Task: estimate the r²SCAN result for KRhO₃ (space group Pm3̄m, cubic).
Answer: unit cell volume (5 atoms) 60.05 Å³

Task: estimate the r2SCAN+rVV10 result for Y₆In₃O₂ (space group I4/mmm, tetragonal).
Answer: unit cell volume 535.3 Å³ and number of atoms in the cell 22

Task: estimate the SevenNet-0+D3(BJ) (machine-learned potential) result for BO2N (space group Pmm2).
Answer: unit cell volume (Z = 1) 41.91 Å³

Task: estimate the r²SCAN result for Sc3Au2Zn (space group P4/mmm).
Answer: unit cell volume 114.4 Å³ and number of formula units Z 1

Task: estimate the vdW-DF3-opt1 result for Sr₂Ag₆AlGa₃ (space group P6̄m2, hexagonal).
Answer: unit cell volume 244.7 Å³ and number of atoms in the cell 12

Q: What does r²SCAN give for Cd₂Pb₄Se₃S₃ (space group P1, triclinic)?
A: The unit cell volume is 315.0 Å³, the number of formula units Z is 1 and the volume per atom is 26.25 Å³.

Q: What does r2SCAN+rVV10 give for SrO₂ (space group Pnma, orthorhombic)?
A: The unit cell volume (Z = 4) is 178.2 Å³.

Task: estimate the r2SCAN+U+rVV10 result for Mn(SO₄)(OH)·2H₂O (space group P2₁/c, monoclinic).
Answer: unit cell volume (56 atoms) 506.2 Å³ and volume per atom 9.040 Å³

Q: What does DFT-LDA give for ordered Na₀.₂₅Li₀.₇₅Cl (space group Pm3̄m, cubic)?
A: The unit cell volume (8 atoms) is 135.0 Å³.

Task: estimate the r2SCAN+D3(BJ) result for Hf2ZrS6 (space group P-3m1).
Answer: unit cell volume 201.1 Å³ and number of formula units Z 1

Q: What does rev-vdW-DF2 give for GaB3N3P (space group P-6m2)?
A: The unit cell volume is 109.0 Å³, the number of formula units Z is 1 and the volume per atom is 13.63 Å³.

Q: What does GGA-PBEsol give for rutile-type WO₂?
A: The unit cell volume is 65.95 Å³, the number of formula units Z is 2 and the volume per atom is 10.99 Å³.

Task: estimate the r²SCAN result for Ag₂CdSnSe₄ (space group P4̄2m, tetragonal).
Answer: unit cell volume 224.2 Å³, number of formula units Z 1 and volume per atom 28.02 Å³

Task: estimate the GGA-PBEsol result for Ca₄AsP₇ (space group Cm, monoclinic).
Answer: unit cell volume 473.5 Å³ and number of formula units Z 2

Task: estimate the PET-OMat-S (machine-learned potential) result for Ti₂NbC₂N (space group I4mm, tetragonal).
Answer: unit cell volume (12 atoms) 125.9 Å³ and volume per atom 10.49 Å³

Q: What does GGA-PBEsol give for TiTaO₄ (space group Cmmm, orthorhombic)?
A: The unit cell volume (Z = 2) is 133.2 Å³.

Task: estimate the PET-OMat-S+D3(BJ) (machine-learned potential) result for RbKLa₂Te₄ (space group C2/m, monoclinic).
Answer: unit cell volume 619.4 Å³, number of formula units Z 2 and volume per atom 38.71 Å³

Task: estimate the r2SCAN+U result for KBaFeO₃ (space group Cmce, orthorhombic).
Answer: unit cell volume (48 atoms) 860.2 Å³

Task: estimate the TM result for HfO₂ (space group P4₂/nmc, tetragonal).
Answer: unit cell volume 65.80 Å³ and number of formula units Z 2

Q: What does HSE give for Ni₃AgSn₂Sb (space group Cm, monoclinic)?
A: The unit cell volume is 240.7 Å³ and the number of formula units Z is 2.

Task: estimate the PET-OMAD-S (machine-learned potential) result for RuWO₄ (space group I4₁md, tetragonal).
Answer: unit cell volume (Z = 4) 259.2 Å³

Task: estimate the HSE result for AlGa3GeAs2Se (space group Cm).
Answer: unit cell volume 375.6 Å³ and number of formula units Z 2

Q: What does r²SCAN give for Sr4Bi3 (space group I-43d)?
A: The unit cell volume is 1052 Å³ and the number of atoms in the cell is 28.

Q: What does r²SCAN give for BaBe4O5 (space group Fmm2)?
A: The unit cell volume (Z = 4) is 453.6 Å³.